Calculations on the ZrGeTe4(010) (Cmc2_1)/InSb(110) (F-43m) heterojunction with r2SCAN+rVV10 with HSE06 band edges yield a valence-band edge of the film above that of the substrate of 0.0945 eV and a conduction-band edge of the film above that of the substrate of 0.644 eV.